Within HSE06, the (100) surface of RbAuS2 (space group Cmcm) (14.2 Å film) is found to have a valence band maximum below the vacuum level of 4.97 eV. Within PBEsol, SbIn3Se6 (space group P2_1/m) is found to have a volume per atom of 26.2 Å3/atom. La6Bi3SbSe2 (space group C2/m) was studied in r²SCAN+rVV10, where its elastic constant C46 equals 20.8 GPa. Within r2SCAN, La2Cu2Si (space group C2/m) is found to have an average Bader volume per La atom of 24.7 Å3, an average Bader volume per Cu atom of 21.4 Å3 and an average Bader volume per Si atom of 23.7 Å3. A vacancy–vacancy defect pair (VS–VS) in 2H-tungsten disulphide was studied in HSE06 (remark: v_S–v_S(-2) has its parts in two layers), where its Eb (n-type limit, EF = Ec, positive if bound) equals -0.06 eV. Within HSE06, a La–Mg defect pair (LaHf–MgHf) in hafnium zirconate (space group Pc) (an ordered alloy) (remark: the host may rearrange around La_Hf–Mg_Hf(+1); the host may rearrange around Mg_Hf(+1); a lower state of Mg_Hf(+1) may be missing) is found to have an Eb ((La_Hf–Mg_Hf)^{•} from La_Hf^{×} + Mg_Hf^{•}, positive if bound) of 1.15 eV. Ge on N's site in Ge2ON2 (space group Cmc21) (in equilibrium with the phases into which the crystal would decompose) was studied in r²SCAN with HSE06 band edges, where its formation energy at the VBM for charge state 0 equals 3.59 eV and its formation energy at the VBM for charge state -1 equals 5.98 eV. Within HSE06, ZrTi2AgN (space group P4/mmm) (+2% uniaxial strain along [110], other dimensions held) is found to have a lowest ω_opt(Γ) (< 0 if imaginary) of 115.6 cm-1. Cd-site Zn (ZnCd) in CsAgCdTe2 (space group I-4m2) (1 in 5) was studied in DSH, where its theoretical largest energy gap near the Fermi level equals 2.076 eV and its theoretical energy gap between occupied and unoccupied states equals 2.076 eV. Within r²SCAN+rVV10, BaSnSb (space group P-6m2) is found to have an electric field gradient Vzz at Sb of -22.6 ×10²¹ V/m², an electric field gradient asymmetry η at the antimony nucleus of 0.00, a modulus of the antimony nuclear quadrupole coupling e²Qq/h of 297 MHz and a max. NQR freq. (Sb) of 89.0 MHz. Within r2SCAN, the NbPt2Zn (101) surface (space group P4/mmm) (Zn-terminated, with Pt beneath) is found to have a vacuum work function of 4.41 eV. Within r2SCAN, CaZr2F10 (space group C2/c) is found to have a bulk elastic modulus of 50 GPa.